Calculated properties

Q: What does PET-MAD-S 1.6 (machine-learned potential) give for chalcopyrite AgInSe2 in I-42d?
A: The conventional cell volume is 447.9 Å³ and the number of atoms in the cell is 16.

Task: estimate the DFT-r2SCAN result for Li2MgGe in R-3m.
Answer: conventional cell volume (hexagonal axes) 802.1 Å³, number of atoms in the cell 48 and volume per atom 16.71 Å³